CoV2O6 (cobalt metavanadate) [I4/mmm]; r²SCAN+U; formation energy: -2.1 eV/atom
CdCo2O4 [Fd-3m]; r2SCAN; formation energy: -1.3 eV/atom
MoRu2Zn [Fm-3m]; r2SCAN; formation energy: -0.1 eV/atom
KHgClF2 [Pm]; r2SCAN; formation energy: -1.9 eV/atom
Li2PtSb [F-43m]; PBEsol; formation energy: -0.7 eV/atom
LuUF8 [P-4]; r²SCAN+U; formation energy: -4.0 eV/atom
HfTaC2 [P4/nmm], periodic 2/2 multilayer; PBE; formation energy: -0.8 eV/atom
LaCrSb3 [Pbcm]; r²SCAN+rVV10; formation energy: -0.7 eV/atom
LaNiRhAs2 [P4/nmm]; r2SCAN; formation energy: -1.0 eV/atom
CsGaOSe [Pmm2]; PBE (remark: doubtful: it includes the strain energy of another functional's geometry); formation energy: -1.0 eV/atom
RbAl3Te5 [Cm]; r²SCAN+rVV10; formation energy: -0.7 eV/atom
NiAg2Al [F-43m]; PBEsol; formation energy: -0.1 eV/atom
LiFe(AsO4)(OH) [P-1]; r²SCAN+rVV10; formation energy: -1.7 eV/atom
V3P3N8 [R-3m], spin polarisation off; PBE; formation energy: -0.4 eV/atom
CuSe (copper(II) selenide) [P4/nmm]; rev-vdW-DF2 (remark: doubtful: it includes the strain energy of another functional's geometry); formation energy: -0.1 eV/atom; vs measured: CuSe (α, P63/mmc): formation enthalpy = -39.5 kJ/mol (298 K)
RbLuMnSe3 [Cmcm]; r²SCAN+rVV10; formation energy: -1.6 eV/atom